First-principles data

r2SCAN+rVV10 predicts that I41/amd SrCu2O2(100) on I4122 CdAs2(110) has a work of separation of 1.12 J/m², a shortest distance across of 2.06 Å and an interface dipole of 0.0640 eV.

optB86b-vdW gives PbGe7 (P-4m2) a lowest optical phonon at the zone centre (negative if imaginary) of 29.05 cm⁻¹.

PBEsol predicts that LiHfPtIn (F-43m) has a volume of 16.6 Å³/atom.

r2SCAN + spin-orbit coupling predicts that holes in the valence band of CaZnSi (P63/mmc) (remark: The undoped crystal's own electrons and holes change the coefficient by 10 μV/K or more up to 10²⁰ per cm³ at 300 K, up to 10²⁰ at 600 K and up to 10²⁰ at 900 K, and the second set's often at heavier doping and lower temperature too. Those values, of which some even have their sign reversed, hang on the overlap, and on giving electrons and holes the same relaxation time. r2SCAN can close a real gap. HSE06 gives these bands no gap) has a Seebeck coefficient at 600 K (doping 1e+18 per cm³) of -26 μV/K, a Seebeck coefficient at 600 K (doping 1e+19 per cm³) of -25 μV/K, a Seebeck coefficient at 600 K (doping 1e+20 per cm³) of -17 μV/K and a Seebeck coefficient at 600 K (doping 1e+21 per cm³) of 28 μV/K.

r2SCAN gives CuInHfS4 (Imma) a hole mass (along a) of 0.64 m_e, a hole mass (along c) of 0.98 m_e and a hole mass (along b) of 1.5 m_e.

r2SCAN predicts that RbMgSn (C2/m) has a distance to the next valence band of 0.18 eV.

r2SCAN0 predicts that CuZn2F5 (Cmcm) (remark: without LO-TO splitting) has a highest zone-center phonon frequency of 539 cm-1.

r2SCAN gives Zn2Te3O7(TeO3) (Pnma) an electrons per atom (filled shells, Zn 3d) of 9.9, a band centre from the valence band top (filled shells, Zn 3d) of -4.48 eV, an electrons per atom (filled shells, Te 5s) of 1.4, a band centre from the valence band top (filled shells, Te 5s) of -8.20 eV, an electrons per atom (filled shells, Te 5p) of 1.9 and a band centre from the valence band top (filled shells, Te 5p) of -4.45 eV.

PBEsol+DMFT at 600 K with a fixed double counting, paramagnetic gives Co4Ni8Zn3Ga (Pm-3m) a paramagnet's gap by DMFT of 0.0 eV, a largest instantaneous local moment along one axis by DMFT of 1.89 μB and a paramagnet's largest lasting local moment along one axis by DMFT of 1.70 μB.

r2SCAN+U+rVV10 predicts that CaInVCl6 (P312) has an electron mass (in the ab plane) of 36 m_e and an electron mass (along c) of 8.8 m_e.

r2SCAN predicts that Sc4P3Te (P63/mmc) (remark: metallic, and in good metals electrons carry most of the heat) has a bulk over shear modulus of 1.45, a longitudinal sound speed of 6.60 km/s, a transverse sound speed of 3.96 km/s, a mean sound speed of 4.38 km/s, a Debye temperature of 478 K and a minimum lattice thermal conductivity of 1.1 W/(m K).

r2SCAN+rVV10 gives YIn11N12 (Cm) a formation energy of -0.28 eV/atom.

r2SCAN predicts that SrZnSn (P63/mmc) has a mean on site force constant (Sr) of 50 N/m, a mean on site force constant (Zn) of 74 N/m and a mean on site force constant (Sn) of 99 N/m.

r2SCAN predicts that MnFeIrGa (F-43m) (remark: metallic, and in good metals electrons carry most of the heat) has a bulk over shear modulus of 2.42, a longitudinal sound speed of 4.70 km/s, a transverse sound speed of 2.43 km/s, a mean sound speed of 2.72 km/s, a Debye temperature of 341 K and a minimum lattice thermal conductivity of 0.95 W/(m K).

r2SCAN gives TaCoRhGa (F-43m) a bulk modulus of 220 GPa.

r2SCAN gives the (112) surface plane of HfPtSi (Pnma) a work function of 4.45 eV.

r2SCAN predicts that a random alloy of Cu3As0.375Sb0.625Se4 (I-42m) has a volume of 22.2 Å³/atom.

r2SCAN predicts that LuBiO2 (R-3m) (at 300 K) (remark: metallic, and in good metals electrons carry most of the heat; the lattice part leaves out scattering by electrons, so may be too high) has a lattice thermal conductivity of 7.2 W/(m K), an isotopically pure lattice thermal conductivity of 7.2 W/(m K), a lattice thermal conductivity in 100 nm grains of 5.6 W/(m K), a lattice thermal diffusivity of 3.5 mm²/s, an isochoric heat capacity of 2.06 MJ/(m³ K) and a heat capacity weighted anharmonic linewidth percent of frequency of 2.3.

r2SCAN predicts that YSc4 (I4/mmm) has a formation energy of 0.08 eV/atom.

r2SCAN gives Ca2HfTaAs4 (P2/m) an elastic constant (C46) of 24.6 GPa.

r2SCAN predicts that KC3O4N3 (C2/m) has an elastic constant (C46) of -2.0 GPa.

PBEsol predicts that LaCo3Ga2 (P6/mmm) has a density of states within about 0.4 eV of the Fermi level of 1.073 states/eV per atom, a spin polarisation near the Fermi level of -15.68 % and a largest spin moment on one atom of 0.347 μB.

r2SCAN predicts that CaGe (Cmcm) (+3% biaxial strain in the (001) plane) has a lowest optical phonon at the zone centre (negative if imaginary) of 76.26 cm⁻¹.

HSE06 predicts that NaBiPaS4 (Imma) has a theoretical band gap of 2.18 eV.

r2SCAN gives a Ga-on-Zn antisite defect adjacent to a Mg dopant on a Zn site in InGaZnO4 (P2/m) (an ordered alloy) a lowest energy found relative to the nearest pair (charge +1, 4.61 Å apart) of 0.02 eV and a lowest energy found relative to the nearest pair (charge +1, 4.68 Å apart) of 0.01 eV.

r2SCAN predicts that Ag3HfF7 (Cm) has a powder d of 1.40 pm/V, a largest d with pump and harmonic polarised alike of 2.94 pm/V and a Miller ratio of 0.200 pm/V.

r2SCAN gives Nb6V2W (P-1) a sizes of spin moments (with spin-orbit coupling, V) of 1.35 μB.

r2SCAN+rVV10 gives Sb(SO4)(OH)·H2O (P21/c) an energy above hull of 0.0 meV/atom, a cohesive energy of 4.04 eV/atom, a density of 3.62 g/cm³ and a formation energy with spin-orbit coupling of -1.314 eV/atom.

r2SCAN gives Sr2CaMgPb2 (P21/c) (2 + 2 superlattice) (remark: doubtful: the gap is so narrow that the bands may be inverted) a hole mass (harmonic mean over directions) of 0.172 m_e.

r2SCAN predicts that Zr2Te (Pnma) (at 600 K) has a cubic forces at classical thermal displacements percent of harmonic of 21, a four phonon percent of heat carrying phonons scattering of 7 and a tunnelling percent of conductivity of 14.

r2SCAN predicts that the (-111) surface plane of NdCuW2O8 (P-1) (terminated by O over O and O) has an outer atoms move out from slab middle (O) of -0.10 Å.

TASK gives a (001)-oriented film of LaAu (about 9 Å thick, with Ag for the outermost Au) a work function of 2.30 eV.